Calculated properties

CaMg$_2$S$_3$ (No. 164); r2SCAN; E$_{hull}$: 28 meV atom⁻¹; crystal binding energy relative to isolated atoms: 4.30 eV atom⁻¹; mass density: 2.64 g/cm3
BaY2Te4 (Pnma), Zr on Y's site, site 4c at 0.08 0.25 0.9; r2SCAN+rVV10 with HSE06 band edges (remark: further charges may be stable); emission FWHM at 300 K for hole capture in charge state 0: 0.23 eV
Mg$_3$Rh$_2$Sn$_2$ (No. 166); r2SCAN; E$_f$: -0.49 eV atom⁻¹
orthorhombic W$_2$C, single aluminum impurity atom; r2SCAN; aluminum heat of solution: 0.29 eV; enthalpy of solution of Al at saturation: 0.62 eV; misfit volume of Al: -1.3 Å3
Sr$_2$La$_3$Si$_7$ (No. 189); r2SCAN; Si–Si nearest-neighbor distance: 2.44 Å; La–Si nearest-neighbor distance: 3.08 Å; Sr–Si nearest-neighbor distance: 3.40 Å
Li2Nb4O11 (C2/m), holes; r2SCAN with spin–orbit coupling (remark: The holes are so heavy that they may hop rather than move in bands, which the calculation assumes); S at carrier concentration 1e+18 cm⁻³ and T = 300 K: 761 μV K⁻¹; S at carrier concentration 1e+19 cm⁻³ and T = 300 K: 563 μV K⁻¹; S at carrier concentration 1e+20 cm⁻³ and T = 300 K: 365 μV K⁻¹; S at carrier concentration 1e+21 cm⁻³ and T = 300 K: 171 μV K⁻¹
Zr3Rh2PdIn2Al (Amm2); r2SCAN; modulus of rigidity: 53.5 GPa; E: 142 GPa; Poisson's ratio ν: 0.33; mass density: 8.40 g/cm3; bulk modulus under hydrostatic loading: 136 GPa; Ranganathan–Ostoja-Starzewski anisotropy index: 1.1
NbVSe$_4$ (No. 187); r2SCAN+rVV10; magnetic polarization J: 0.17 T; spin polarization at the Fermi level: -40 %
Y$_2$Co$_2$Zn$_{15}$ (No. 166); r2SCAN; E$_f$: -0.22 eV atom⁻¹
CaNiCN (P4/nmm), (100) surface, 5.1 Å film; HSE06 (remark: doubtful); DOS near E$_F$ (about ±0.2 eV): 0.353 states/eV per atom
In$_3$AlAs$_2$Sb$_2$ (No. 156); mBEEF; average volume per atom: 30.2 A^3/atom
wurtzstannite Cu$_2$ZnSiSe$_4$, point defect P$_\text{Si}$, defect formation energy minimized over growth conditions; r2SCAN with HSE06 band edges; formation energy with the Fermi level at midgap: 2.11 eV